First-principles data

- Ta₂O₃(TeO₃)₂ (P2₁/c, no. 14), V_{O}, at (0.28, 0.07, 0.91) on a 4e lattice site: r2SCAN with HSE06 band edges (remark: further charges may be stable) zero phonon line (hole capture at charge 0) 2.47 eV, relaxation energy (hole capture at charge 0) 1.03 eV, mean phonon energy (hole capture at charge 0) 61 meV, classical barrier to nonradiative capture (hole capture at charge 0) 0.50 eV, emission peak if radiative (hole capture at charge 0) 1.43 eV, emission width at 300 K (hole capture at charge 0) 0.65 eV
- AcFI2, Te substituting for I in a sheet, 1 in 18: r2SCAN (remark: doubtful) largest spin moment on one atom 0.688 μB
- hexagonal close-packed lutecium, +2% (112̄0) biaxial strain: PBEsol lowest optical phonon at the zone centre (negative if imaginary) 68.79 cm⁻¹, electron-phonon coupling constant λ 0.581, electrons' mean free path at 300 K 2.519 nm; vs lab value: unstrained Lu (P63/mmc): electron–phonon coupling constant = 0.31
- Sr₄NF₅ (Immm, no. 71), temperature: 300 K: r2SCAN lattice thermal conductivity within one 100 nm grain (a) 3.9 W/(m K), lattice thermal conductivity within one 100 nm grain (b) 2.0 W/(m K), lattice thermal conductivity within one 100 nm grain (c) 1.6 W/(m K)
- NbPd₂ (Immm, no. 71): r2SCAN elastic constant (C44) 124 GPa, elastic constant (C55) 51.7 GPa, elastic constant (C66) 114 GPa
- Hf₃RuGa₃ (Cmcm, no. 63): r2SCAN unscreened plasma energy of free electrons 4.00 eV, least unscreened plasma energy over polarisations 3.06 eV, lowest plasmon 17.58 eV, plasmonic quality −ε1/ε2 at 633 nm 0.12, sunlight absorbed by an opaque piece 43 %, daylight through a 10 nm film 29 %
- TaWMo (Fmm2, no. 42): r2SCAN colour CIELAB (L*) 80, colour CIELAB (a*) 2, colour CIELAB (b*) 0.00, colour CIELAB (C*) 2
- Cl as an interstitial at the interface of SiO2 on Si(001), model with a dimer, 1.69×10¹⁴ per cm²: HSE06 (remark: energies inside the insulator are largely the cost of charging the slab; a lone dopant may differ; an idealized interface; this method failed its lab check) energy relative to the main interface site (as an interstitial, in the interior of Si) 2.79 eV, energy relative to the main interface site (as an interstitial, in the interface) 0.00 eV, energy relative to the main interface site (in place of O, in the interface) -0.15 eV
- LaRu₂Ge₂ (I4/mmm, no. 139): r2SCAN volume 19 Å³/atom
- CuBeTiPN₄ (I4̄, no. 82), (101) surface: r2SCAN surface energy 1.9 J/m2
- vysotskite (palladium monosulfide) (P4₂/m, no. 84): revTPSS formation energy -0.3 eV/atom; vs lab value: formation enthalpy = -75 kJ/mol, or -0.389 eV/atom
- vanadium(III) nitride (I4₁md, no. 109), temperature: 600 K: r2SCAN lattice thermal conductivity (a) 60 W/(m K), lattice thermal conductivity (b) 60 W/(m K), lattice thermal conductivity (c) 43 W/(m K)